Computed values

1. GaSbO4 [#109], temperature: 300: HSE06 phonon thermal conductivity along c at 300 K from Boltzmann transport calculations with the HSE06 hybrid functional 28.60 W m-1 K-1
2. CdBeTe2 [#122], temperature: 300: HSE06 phonon thermal conductivity along c at 300 K from Boltzmann transport calculations with the HSE06 hybrid functional 6.47 W m-1 K-1, HSE06 isotope effect P = κ_pure/κ_nat − 1 on the lattice thermal conductivity at 300 K 2.66 %